Task: estimate the isotropic Eliashberg theory in r2SCAN result for monoclinic Ti<sub>3</sub>ON in C2/m (spin-orbit: if heavy).
Answer: isotropic Eliashberg T<sub>c</sub> 4.6 K

Q: What does DFT (r2SCAN) give for tetragonal ZrTi<sub>2</sub>Al<sub>4</sub> in I4/mmm?
A: The shortest Al–Al distance is 2.61 angstrom, the shortest Ti–Ti distance is 2.68 angstrom and the Zr–Al nearest-neighbor distance is 2.89 angstrom.

Q: What does PET-MAD-S 1.6 (machine-learned potential) give for ZrPd2Au in I4/mmm?
A: The heat of formation is -0.73 eV atom⁻¹.

Q: What does r2SCAN+U give for trigonal MgMnTeO<sub>6</sub> in P-31c?
A: The heat of formation is -1.88 eV atom⁻¹.

Q: What does DFT (r2SCAN) give for NiZn5As4 in P-42m?
A: The shear modulus G is 28 GPa and the E is 75 GPa.

Task: estimate the DFT (r2SCAN) result for monoclinic ScPd<sub>2</sub>Cu<sub>2</sub> in C2/m.
Answer: plasma frequency 5.04 eV, Fermi-surface rms average of v<sub>F</sub> 5.54 ×10⁵ m/s, electrical resistivity times electron MFP 11.1 ×10⁻¹⁶ Ω m², smallest intraband plasma frequency 4.69 eV, ħω_p (max) 5.26 eV and product of bulk resistivity and mean free path (ρ<sub>0λ</sub>) along the optimal axis 9.88 ×10⁻¹⁶ Ω m²

Q: What does r2SCAN+U+rVV10 give for KCuFeCl5 in C2/c?
A: The electron mass 2° off the c-axis is 1.3 mₑ, the effective mass of electrons along the crystallographic b axis is 8.1 mₑ and the m<sub>n</sub>* at 2° to the bc-plane normal is 14 mₑ.

Q: What does hybrid DFT (HSE06) give for TlI3 in R-3m?
A: The calculated direct band gap is 1.91 eV, the calculated E<sub>g</sub> (with SOC) is 1.18 eV and the calculated lowest direct energy gap with spin–orbit effects is 1.81 eV.

Task: estimate the r2SCAN with HSE06 band edges result for an arsenic-site vacancy in monoclinic Ti<sub>2</sub>RhIrAs<sub>2</sub> in Pm (1b site (0.12, 0.5, 0.88)) (remark: further charges may be stable).
Answer: E<sub>ZPL</sub> (hole capture, initial charge -1) 0.88 eV, lattice relaxation energy for hole capture by the -1 charge state 0.10 eV, photoluminescence peak energy for radiative recombination of a valence-band hole with the defect in charge state -1 0.78 eV and emission linewidth at 300 K for hole capture by the -1 charge state 0.17 eV

Q: What does MACE-MPA-0 (machine-learned potential) give for a neutral palladium-site vacancy in rhombohedral Pd<sub>6</sub>AuIn<sub>8</sub> in R-3 (30-atom supercell, referenced to the pure elements)?
A: The energy of formation is 1.21 eV.

Task: estimate the r2SCAN+rVV10 result for triclinic NaGdCl<sub>4</sub> in P-1.
Answer: energy above the convex hull 8 meV atom⁻¹, E<sub>coh</sub> 4.28 eV atom⁻¹ and volumetric mass density 3.59 g cm⁻³

Q: What does r2SCAN+rVV10 give for C12H8ClNO5S in P-1?
A: The C–H nearest-neighbor distance is 1.08 angstrom, the O–N nearest-neighbor distance is 1.22 angstrom, the shortest C–C distance is 1.38 angstrom, the C–O nearest-neighbor distance is 1.39 angstrom, the O–S nearest-neighbor distance is 1.43 angstrom and the C–Cl nearest-neighbor distance is 1.73 angstrom.

Q: What does r2SCAN+rVV10 give for the 121Sb Mössbauer spectrum of orthorhombic SbAsTe<sub>3</sub> in Pnma?
A: The isomer shift (IS) at the Sb site relative to InSb is -5.67 mm/s, the Mössbauer quadrupole coupling of antimony is -2.04 mm/s, the electric field gradient V<sub>zz</sub> at Sb is 4.65 ×10²¹ V/m² and the quadrupole asymmetry parameter for antimony is 0.67.

Task: estimate the DFT (r2SCAN) result for Ra(OH)Cl in Pnma.
Answer: mean atoms-in-molecules (AIM) charge on Ra 1.66 e, mean atoms-in-molecules (AIM) charge on O -1.36 e, mean atoms-in-molecules (AIM) charge on H 0.52 e and mean atoms-in-molecules (AIM) charge on Cl -0.83 e

Task: estimate the r2SCAN+rVV10 result for orthorhombic Ag<sub>2</sub>CuBr<sub>2</sub>Cl in Cmc2<sub>1</sub>.
Answer: electric field gradient V<sub>zz</sub> at Ag 7.21 ×10²¹ V/m², quadrupole asymmetry parameter for silver 0.26, electric field gradient V<sub>zz</sub> at Cu 4.81 ×10²¹ V/m², quadrupole asymmetry parameter for copper 0.69, Cu quadrupolar coupling constant C<sub>Q</sub> (absolute value) 25.6 MHz and highest ν<sub>NQR</sub>(Cu) 13.8 MHz

Q: What does r2SCAN+U shifted to the HSE06 gap give for NaUVO5 in C2/c?
A: The long-wavelength index of refraction is 2.11, the ε<sub>inf</sub> is 4.47, the n at 589 nm is 2.42, the Δn (long-wavelength limit) is 0.133, the optical birefringence at 589 nm is 0.326 and the direct absorption onset at α = 1 μm⁻¹ is 2.26 eV.

Q: What does PET-OMat-S (machine-learned potential) give for orthorhombic Cu<sub>2</sub>ZnSnSeTe<sub>3</sub> in Ama2?
A: The atomic volume is 28.0 Å³ per atom.

Task: estimate the r2SCAN+U result for tetragonal trichromium tetroxide in I4<sub>1</sub>/amd.
Answer: maximum altermagnetic spin splitting 0.14 eV and mean altermagnetic band splitting 0.030 eV

Task: estimate the r2SCAN+U result for MnSiO3 in C2/c.
Answer: density of states effective mass for electrons 0.47 mₑ, effective density of states for electrons at T = 300 K 8e+18 per cm³, ΔE to next CB (same spin) 1.22 eV, valence-band hole effective mass 20 mₑ, density of states effective mass of holes 14 mₑ and valence-band effective DOS at 300 K 1.3e+21 per cm³

Task: estimate the DFT (r2SCAN) result for monoclinic NaCaBeF<sub>5</sub> in C2/c.
Answer: number of 2p electrons per fluorine atom in filled states 5.7 and F 2p-band center vs. VBM (occupied states) -1.38 eV

Task: estimate the hybrid DFT (HSE06) result for an antimony substitutional on silicon adjacent to an arsenic substitutional on silicon in zincblende Si<sub>0.5</sub>Ge<sub>0.5</sub> (chemically ordered alloy).
Answer: spin magnetic moment in the +2 charge state 0 Bohr magnetons and spin magnetic moment in the +1 charge state 1 Bohr magnetons

Task: estimate the DFT (r2SCAN) result for rhombohedral Sc<sub>3</sub>HfPd<sub>4</sub> in R-3m.
Answer: atomic volume 18.1 Å³ per atom

Q: What does DFT (r2SCAN) give for RbCuMnS3 in P21/m?
A: The on-site magnetic moment m_Cu is -0.08 Bohr magnetons and the on-site magnetic moment m_Mn is 3.26 Bohr magnetons.

Q: What does PET-OMAD-S (machine-learned potential) give for InY4Zn2Al in R-3m?
A: The lowest optical phonon frequency at Γ (imaginary shown as negative) is 75.29 1/cm.